Computed values

Compound  Symmetry  Case  Method  Remark  Result
AgCuZnSiSe4  I-4  +0.5% biaxial strain in the (100) plane  HSE12  -  calculated direct gap Eg,dir 1.804 eV; energy relative to the unstrained structure 0.247 meV per atom; average in-plane normal stress (+ tensile, − compressive) 0.345 GPa
monoclinic Zn2Si2SbAs3  C2  Fe_Zn  r²SCAN with HSE06 band edges  -  unpaired-electron count n_unp at a net charge of +1 5; unpaired-electron count n_unp at a net charge of 0 4; unpaired-electron count n_unp at a net charge of -1 3
rhombohedral thallium arsenic selenide  R3m  -  r²SCAN+rVV10  without LO-TO splitting  highest Γ-point phonon frequency 244 cm^-1
tetragonal KInTe2  I4/mcm  -  DFT-HSE06  -  calculated Eg (direct) 1.99 eV; calculated Eg (with SOC) 1.57 eV; calculated SOC-corrected minimum direct gap 1.97 eV
WB4  P63/mmc  (10-10) surface  DFT-r2SCAN  -  vacuum work function 5.37 eV
In2TiO5  Pnma  Mg on In's site, site 4c at 0.17 0.25 0.74, in the growth that favours it most  r²SCAN with HSE06 band edges  -  formation energy with the Fermi level at midgap 1.14 eV
LiI (100)/CaAgP (10-10)  -  -  r²SCAN+rVV10  -  work of separation per unit area 0.704 J m⁻²; closest atomic contact across the interface 2.33 Å; interface dipole 0.225 eV
InAl3As4  P-43m  Sn on In's site  DFT-HSE06  -  transition level ε(1+/0) measured from the VBM 2.07 eV; donor ionization energy (1+/0) 0.11 eV; acceptor ionization energy (0/1-) 2.18 eV; transition level ε(0/1-) measured down from the CBM 0.00 eV
In2Se3-oct/GaTe vdW heterojunction  -  -  r²SCAN+rVV10 with HSE06 band edges  -  conduction-band offset (In2Se3-oct minus GaTe) -1.509 eV
tetragonal Al2SnSe  I-42d  -  r²SCAN+D3(BJ)-ATM  without LO-TO splitting  highest Γ-point phonon frequency 351 cm^-1
Na3Sr2NpO6  C2/m  -  DFT-r2SCAN  -  electron effective mass 17.00 m₀
MgMnCo2C  P4/mmm  -  DFT-r2SCAN  -  per-atom electron population of the occupied Mn(3d) states 5.7; occupied Mn 3d band center relative to the Fermi level -2.85 eV; per-atom electron population of the occupied Co(3d) states 7.8; occupied Co 3d band center relative to the Fermi level -2.46 eV; per-atom electron population of the occupied C(2p) states 3.7; occupied C 2p band center relative to the Fermi level -5.30 eV